When In(101) on LaPO4(010) (monazite structure) is calculated with r²SCAN+rVV10 with HSE06 band edges, the Schottky barrier Φn is 3.10 eV.
When B2Hf5 [Cmc2_1] is calculated with DFT-r2SCAN, the magnetization M is 0.00 μB/atom.
When Ag3F8Sb [C222] is calculated with r²SCAN+rVV10, the cell volume per atom is 16.5 Å³/atom.
We ran DFT-r2SCAN on CdGa4P4Se [R3m] (in the unit cell of CdGa4As4Se) and found that its nearest-neighbor distance averaged over all atoms is 2.463 Å and its average of the 4 shortest interatomic distances from the P site is 2.463 Å.
When a film of NdS(100) (Fm-3m) on TiS3(001) (P2_1/m) is calculated with r²SCAN+rVV10 (remark: this method failed a lab check: work of separation), the work of separation is 1.37 J/m².
When Sr2AlAsO6 [Fm-3m] (+1% uniaxial strain along [111]) is calculated with DFT-r2SCAN, the minimum optical phonon frequency ω_min at the Γ point (imaginary modes negative) is 124.1 1/cm, the average electronic part of the relative permittivity is 3.803, the static refractive index n(0) averaged over directions is 1.950 and the extraordinary minus ordinary refractive index is 0.003.
We ran r²SCAN-L on Au4H4S3Se [Cm] (-2.4% (100) biaxial strain) and found that its theoretical Eg is 1.59 eV.
When P-421m BaTe3(100) on P63/mmc MoSe2(0001) is calculated with r²SCAN+rVV10, the work of separation is 0.232 J/m², the shortest interatomic distance across the interface is 3.42 Å and the interface dipole barrier is -0.0917 eV.
When C7H5NS5 [P-1] is calculated with M06-SX (remark: doubtful: the cells may differ in a second way, such as a distortion that only some of them made, so their differences needn't come from the stated change), the theoretical Eg is 2.03 eV.
When BaCoP2Rh [I-4m2] is calculated with DFT-PBEsol, the elastic tensor component C33 is 130.0 GPa, the elastic tensor component C44 is 48.82 GPa, the Poisson's ratio (Voigt–Reuss–Hill average) is 0.263, the isotropic aggregate VP is 5.022 km s⁻¹, the isotropic aggregate VS is 2.848 km s⁻¹ and the elastic Debye temperature θD is 358.7 K.
We ran r²SCAN+rVV10 shifted to the HSE06 gap on CsC6HO4Cl2·2H2O [P2_1/c] and found that its RI at 589 nm (52° from the c axis) is 1.89, its 589 nm refractive index along an indicatrix axis inclined at 25° to a is 2.29 and its nb(589 nm) is 2.44.
We ran r²SCAN+rVV10 on C12H16Br2O2 [P-1] and found that its cell volume per atom is 9.4 Å³/atom.